spin-polarised G0W0@HSE06 run on MgMo2O5 (Cmcm) finished: separation between the conduction band edge and the lowest unoccupied d level in G₀W₀ starting from HSE06 = 0.00 eV
DFT-PBEsol run on K2Na2HgAs2 (R-3m) (remark: doubtful) finished: direction-averaged optical dielectric constant = 5.668, long-wavelength index of refraction (isotropic average) = 2.381
DFT-r2SCAN run on eulytine (bismuth orthosilicate), at T = 300 K finished: cubic force at classical thermal amplitudes (% of harmonic) = 13, four-phonon percentage of the total scattering rate of heat-carrying phonons = 10, percent of lattice heat conduction due to interband phonon tunneling = 17
DFT-r2SCAN run on Ti2Pt9Zn (P4/mmm) finished: reflection dip wavelength λ_dip = 720 nm, R at the reflectance dip = 59 %
rVV10 run on YbAs (Fm-3m) finished: spin magnetic moment of Yb = 0.00 μB [experimental value: ordered moment = 0.82 μB (for Yb)]
DFT-HSE06 run on LaSc2Zn (P4/mmm) (remark: doubtful) finished: mean magnitude of the group velocity on the Fermi surface = 3.589 10⁵ m/s
r²SCAN+SOC run on Ba2AgSi3 (Fddd), electrons in the conduction band (remark: The undoped crystal's own electrons and holes change the coefficient by 10 μV/K or more up to 10¹⁹ per cm³ at 300 K, up to 10²⁰ at 600 K and up to 10²⁰ at 900 K, and the second set's often at heavier doping and lower temperature too. Those values hang on the gap, and on giving electrons and holes the same relaxation time. r2SCAN usually makes a gap too narrow) finished: S at carrier concentration 1e+18 cm⁻³ and T = 300 K = -17 μV/K, S at carrier concentration 1e+19 cm⁻³ and T = 300 K = -126 μV/K, S at carrier concentration 1e+20 cm⁻³ and T = 300 K = -161 μV/K, S at carrier concentration 1e+21 cm⁻³ and T = 300 K = -50 μV/K
r²SCAN+rVV10 run on Cd(NO3)(OH)·H2O (Pbca) finished: electron effective mass parallel to the layers = 4.0 m_0, me* (DOS) = 4.6 m_0, CB effective density of states at 300 K = 2.4e+20 cm^-3, gap to the next-higher conduction band = 0.00 eV, mh* = 5.5 m_0, hole mass mh along the layers = 4.1 m_0
SevenNet-0 (machine-learned potential) run on Pb2Ge3Si3 (Amm2) (remark: doubtful: it relaxed to a cell whose proportions differ from the given one's by over 8%) finished: G_VRH = 11.85 GPa, VRH Young's modulus = 33.04 GPa, highest Γ-point phonon frequency of the simulation cell = 341.0 1/cm, Voigt-Reuss-Hill Poisson ratio ν_VRH = 0.394, polycrystalline P-wave velocity = 3.513 km/s, transverse sound velocity vt of the polycrystalline aggregate = 1.470 km/s
r²SCAN+rVV10 run on NbTeSe4 (C2/c) finished: imaginary dielectric function ε2 (interband only) at 3 eV = 11, imaginary dielectric function ε2 (interband only) at 5 eV = 9.4
r²SCAN+rVV10 run on Cs2LiNbS4 (P-1), at T = 300 K finished: cubic force at classical thermal amplitudes (% of harmonic) = 19, four-phonon percentage of the total scattering rate of heat-carrying phonons = 19, percent of lattice heat conduction due to interband phonon tunneling = 22
DFT-r2SCAN run on Hf2Zn3 (Cmcm) finished: volume = 17.2 Å³ per atom